Crystal & Space group & System & Method & Remark & Result & experiment \\
\hline
Tl3TeS3 & C2/m & - & r2SCAN+rVV10 & - & field gradient Vzz (Te) -66.2 ×10²¹ V/m²; field gradient's asymmetry (Te) 0.47 & - \\
MgZn2Ga2 & I4/mmm & - & r2SCAN & - & nearest neighbours (Zn–Zn) 2.39 Å; nearest neighbours (Zn–Ga) 2.58 Å; nearest neighbours (Mg–Zn) 2.97 Å & - \\
Pb5MgSe3S3 & P4/mmm & - & PET-MAD-S 1.6 (machine-learned potential) & - & elastic constant C44 9.16 GPa; Poisson's ratio (Hill average) 0.312; longitudinal speed of sound in a polycrystal 3.289 km/s; transverse speed of sound in a polycrystal 1.720 km/s; elastic Debye temperature 190.8 K & - \\
Ag3SbI2Cl6 & C2/m & - & r2SCAN+rVV10 & - & volume 27 Å³ per atom & - \\
La4Sc4SeS & C2/m & - & r2SCAN & - & calculated band gap 0.0 eV & - \\
Fe2Ge3O8 & C2/m & - & r2SCAN+U & - & elastic constant (C11) 253 GPa; elastic constant (C12) 81.0 GPa; elastic constant (C13) 115 GPa; elastic constant (C22) 339 GPa; elastic constant (C23) 121 GPa; elastic constant (C33) 310 GPa & - \\
aluminium antimonide (AlSb) & - & - & Boltzmann equation in r2SCAN+rVV10 & - & share of the lattice thermal conductivity that is tunnelling between modes at 300 K by the Boltzmann equation in r2SCAN 1.00 %; ratio of the best direction's lattice thermal conductivity to the worst's at 300 K by the Boltzmann equation in r2SCAN 1.00; lattice thermal conductivity in its worst direction at 300 K by the Boltzmann equation in r2SCAN 56.39 W/(m K); mean width of the phonons, as a share of their frequency, at 300 K by the Boltzmann equation in r2SCAN 0.20 %; mean lattice thermal conductivity in r2SCAN with dispersion forces at 300 K 56.4 W/(m K) & thermal conductivity 0.57 W/(cm K), or 57 W/(m K) (300 K, lattice part) \\
Ba6N3Br2Cl & C2/m & - & r2SCAN+rVV10 & - & electron mass (along b) 0.53 m_e; electron mass (at 30° from [101]) 0.54 m_e; electron mass (at 12° from [10−1]) 0.65 m_e & - \\
beta-antimony sesquioxide & - & p-type carriers & HSE06 + SOC & - & highest power factor over relaxation time (300 K) 4.2 ×10¹⁰ W/(m K² s); highest power factor over relaxation time (600 K) 14 ×10¹⁰ W/(m K² s); highest power factor over relaxation time (900 K) 25 ×10¹⁰ W/(m K² s) & - \\
Ba2LaTaO6 & R-3 & (11-20) biaxial strain, ε = -1% & PBEsol & doubtful: the cells may differ in a second way, such as a distortion that only some of them made, so their differences needn't come from the stated change & hole mass (harmonic mean over directions) 1.427 m_e; energy relative to the unstrained cell 1.385 meV/atom; mean in-plane stress, positive in tension -1.723 GPa & - \\
BaZn(CO3)2 & R-3 & electron carriers & r2SCAN + SOC & - & highest power factor over relaxation time (300 K) 4.1 ×10¹⁰ W/(m K² s); highest power factor over relaxation time (600 K) 12 ×10¹⁰ W/(m K² s); highest power factor over relaxation time (900 K) 21 ×10¹⁰ W/(m K² s) & - \\
yttrium monotelluride (YTe) & Cmcm & - & r2SCAN & - & energy of formation -1.4 eV per atom & - \\